DFT results

samarium manganese oxide (Sm₂Mn₂O₇) (Fd3̄m, no. 227) by DFT (r2SCAN) => shear modulus 113 GPa, Young's modulus 285 GPa
palladium indium sulfide (Pd₅InS) (P4/mmm, no. 123) by DFT (r2SCAN) => shear modulus 40.5 GPa, Young's modulus 112 GPa, Poisson ratio 0.38, density 10.2 g/cm³, hydrostatic bulk modulus 155 GPa, universal anisotropy index 0.78
hexagonal ZnTe (P6₃mc, no. 186), (112̄0) plane strained biaxially by +1% by DFT-PBEsol => energy relative to the unstrained cell 1.644 meV/atom, mean in-plane stress, positive in tension 0.937 GPa
Cu2CdTiS2Se2 (C2) by PET-OMAD-S (machine-learned potential) => lowest optical phonon at the zone centre (negative if imaginary) 50.37 cm⁻¹
copper magnesium indium sulfide (CuMg₂InS₄) (I4̄2m, no. 121) by r2SCAN+rVV10 => volume 21.7 Å³ per atom
BaY2MgO5 (Immm), holes by HSE06 + spin-orbit coupling => highest power factor over relaxation time (300 K) 32 ×10¹⁰ W/(m K² s), highest power factor over relaxation time (600 K) 50 ×10¹⁰ W/(m K² s), highest power factor over relaxation time (900 K) 60 ×10¹⁰ W/(m K² s)
Au-Cu compound AuCu₅ (Cmmm, no. 65), (010)-oriented surface, film thickness 11.0 Å by DFT-PBEsol (remark: doubtful) => density of states within about 0.2 eV of the Fermi level 0.284 states/eV per atom
HgCdS2 (Pna21), interstitial Cd by r2SCAN+rVV10 with HSE06 band edges (remark: further charges may be stable) => transition level above valence band (+2/+1) 1.29 eV, transition level below conduction band (+2/+1) 0.03 eV, transition level above valence band (+1/0) 1.31 eV, transition level below conduction band (+1/0) 0.01 eV
Hf-Rh-In compound Hf₄RhIn (P4/mmm, no. 123) by DFT (r2SCAN) => states at the Fermi level per eV per atom of its element (Hf 5d) 0.55, states at the Fermi level per eV per atom of its element (Rh 4d) 0.38, states at the Fermi level per eV per atom of its element (In 5s) 0.024, states at the Fermi level per eV per atom of its element (In 5p) 0.35
Sr4Pt2Bi5 (P2/m) by r2SCAN+rVV10 => volume 31.0 Å³ per atom
Eu2Re6S11 (R-3c) by DFT (r2SCAN) => bulk modulus 64 GPa
Sr-La-Ir compound SrLa₂Ir (R3m, no. 160) by DFT (r2SCAN) => states at the Fermi level per eV per atom of its element (Sr 4d) 0.79, states at the Fermi level per eV per atom of its element (La 5d) 0.71, states at the Fermi level per eV per atom of its element (La 4f) 0.058, states at the Fermi level per eV per atom of its element (Ir 5d) 0.076
BiSeCl (P2₁/m, no. 11) by HSE06+D3(BJ) => calculated smallest direct gap 2.179 eV
Hf-Ti-Ru compound HfTiRu₂ (P4/mmm, no. 123) by DFT (r2SCAN) => colour CIELAB (L*) 80, colour CIELAB (a*) 0.00, colour CIELAB (b*) 1, colour CIELAB (C*) 1
magnesium beryllium selenide (MgBe₃Se₄) (Pmn2₁, no. 31) by G₀W₀@r2SCAN (with r2SCAN's spin-orbit coupling added) => calculated least direct gap by G0W0 with spin-orbit coupling 5.01 eV, calculated excess of the least direct gap over the band gap by G0W0 with spin-orbit coupling 0.13 eV
ziesite (V₂Cu₂O₇), (001)-oriented surface, outermost layer Cu, subsurface O, from the bulk band edges by hybrid DFT (HSE06) => surface electron affinity 4.50 eV
La-Ni-Rh-Sn compound LaNiRhSn₂ (P4/nmm, no. 129) by DFT (r2SCAN) => nearest neighbours (Ni–Sn) 2.53 Å, nearest neighbours (Rh–Sn) 2.64 Å, nearest neighbours (La–Sn) 3.37 Å
Zr-Ir-Co compound Zr₂IrCo₃ (R3̄m, no. 166) by PET-OMat-S (machine-learned potential) => elastic constant C44 86.78 GPa, Poisson's ratio (Hill average) 0.301, longitudinal speed of sound in a polycrystal 5.261 km/s, transverse speed of sound in a polycrystal 2.808 km/s, elastic Debye temperature 382.5 K
zirconium iron nickel silicide (ZrFeNiSi₂) (I4̄m2, no. 119) by DFT (r2SCAN) => bulk modulus 167 GPa
SbTe₂ (011̄2) (P3̄m1, no. 164) by rev-vdW-DF2 => surface energy 0.35 J/m²
Ta-W compound TaW₅ (Cmmm, no. 65) by DFT (r2SCAN) => shear modulus 142 GPa, Young's modulus 368 GPa
mercury zinc telluride (HgZn₃Te₄) (I4̄2m, no. 121), temperature: 600, bands: hse06, carriers: electrons, doping: 19 by perturbation theory (r2SCAN) => electronic permittivity, as AMSET was given it 8.9
yttrium cobalt boride (Y₅Co₂B₆) (R3̄m, no. 166) by DFT (r2SCAN) => mean interband ε2 from 800 to 2500 nm 17
triple perovskite Nb₂NiBa₃O₉ by r2SCAN+U => elastic constant (C11) 269 GPa, elastic constant (C12) 93.8 GPa, elastic constant (C13) 84.7 GPa, elastic constant (C33) 284 GPa, elastic constant (C44) 76.2 GPa, elastic constant (C14) 11.4 GPa